DFT results

## As₄Fe₂Hf₂Pd₂Zr [Pm]
r²SCAN results
energy above hull (E_hull): 49 meV/atom
cohesive energy of the solid: 5.05 eV atom⁻¹
density of states at the Fermi level: 0.17 per eV per atom
bare Sommerfeld coefficient: 4.4 mJ/(mol K²)
ρ: 9.32 g/cm³
formation enthalpy with spin-orbit coupling: -0.733 eV atom⁻¹

## Cu₈NiZn₃ [Pm]
r²SCAN results
energy above hull (E_hull): 33 meV/atom
cohesive energy of the solid: 3.41 eV atom⁻¹
density of states at the Fermi level: 0.31 per eV per atom
bare Sommerfeld coefficient: 8.6 mJ/(mol K²)
ρ: 8.93 g/cm³